Calculations on trigonal V<sub>2</sub>Ta<sub>3</sub>Rb<sub>3</sub>O<sub>14</sub> (P31m) with r2SCAN meta-GGA yield a volume of the unit cell (22 atoms) of 311.1 Å³.